Q: What does SevenNet-l3i5 (machine-learned potential) give for Al3CdRu2 (Cmmm, No. 65)?
A: The volume of the unit cell is 176.8 Å³ and the number of atoms in the cell is 12.

Q: What does r2SCAN give for H2ISc (P2_1/c, No. 14)?
A: The unit cell volume is 306.1 Å³ and the number of formula units Z is 4.

Task: estimate the PBEsol result for Al3Co4Si4 (I-43m, No. 217).
Answer: volume of the conventional unit cell (Z = 2) 305.6 Å³

Q: What does r2SCAN+rVV10 give for C19Os5Sc15 (Cm, No. 8)?
A: The unit cell volume (78 atoms) is 916.5 Å³.

Q: What does r2SCAN give for Sc3Ni7Ga2 (R-3m)?
A: The unit cell volume (hexagonal axes, 36 atoms) is 488.2 Å³ and the volume per atom is 13.56 Å³.

Q: What does HSE06+D3(BJ) give for C12H16CdN2O8 (C2/m, No. 12)?
A: The unit-cell volume (Z = 2) is 752.6 Å³.

Q: What does HSE06 give for BaLaN3Nb2O3 (Pc, No. 7)?
A: The unit cell volume is 275.2 Å³ and the number of atoms in the cell is 20.

Q: What does PBEsol give for K2NiO2Sr2Te2 (I4/mmm, No. 139) (remark: not the ground state)?
A: The conventional cell volume is 405.2 Å³ and the number of formula units Z is 2.

Task: estimate the PBEsol result for AgIn (Pm, No. 6).
Answer: volume of the conventional unit cell 199.9 Å³, number of atoms in the cell 10 and volume per atom 19.99 Å³

Task: estimate the PBEsol result for PdSn (R-3m, No. 166).
Answer: unit-cell volume (hexagonal axes) 111.5 Å³ and number of formula units Z 3

Q: What does PBE give for GaIn5N6 (P3m1, No. 156)?
A: The cell volume (12 atoms) is 184.6 Å³.

Q: What does HSE06 give for fluorite-type NiSi2?
A: The unit-cell volume is 156.1 Å³, the number of atoms in the cell is 12 and the volume per atom is 13.01 Å³.

Q: What does MACE-MPA-0 (machine-learned potential) give for EuGe2-type CaSi2 (P-3m1)?
A: The unit cell volume (Z = 1) is 63.47 Å³.

Task: estimate the r2SCAN+rVV10 result for Ce3LiRb4Se8 (R-3m, No. 166).
Answer: unit cell volume (hexagonal axes) 1495 Å³ and number of atoms in the cell 48

Task: estimate the PBEsol+D3(BJ) result for Ag2HgGeTe4 (I-42m).
Answer: unit cell volume 479.7 Å³ and number of formula units Z 2

Q: What does r2SCAN give for AsBi2PZr4 (P-3m1, No. 164)?
A: The conventional cell volume is 180.5 Å³, the number of formula units Z is 1 and the volume per atom is 22.56 Å³.